Simulation summary

crystal  space group  system  functional  thermopower of the undoped material at 600 K [μV K⁻¹]
rhombohedral As2Te2Se  #166  temperature: 600  a constant relaxation time in r2SCAN  -116
PbTe  P63/mmc  temperature: 600, bands: hse06  Boltzmann transport at a constant relaxation time (r2SCAN's bands fitted to HSE06's, with spin-orbit coupling)  -95